| Crystal | Symmetry | Case | Theory | Result |
|---|---|---|---|---|
| GaAlSe3 | - | two-dimensional (2D) nanosheet | r2SCAN | electron affinity χ 3.9 eV |
| AgHg2BS4 | Pmn2_1 | Li_Hg, at the defect's most favorable μ limit | r2SCAN with HSE06 band edges | E_form (EF at midgap) 0.11 eV |
| K2AgGa3F12 | R-3m | - | r2SCAN | K-site Vzz -0.60 ×10²¹ V/m²; ηQ(K) 0.00; K quadrupolar coupling constant CQ (absolute value) 0.880 MHz; highest zero-field quadrupole resonance frequency of the K nuclei 0.440 MHz; Ag-site Vzz 7.48 ×10²¹ V/m²; ηQ(Ag) 0.00 |
| InAl4BAs6 | Cm | - | HSE06 | calculated bandgap 1.0 eV |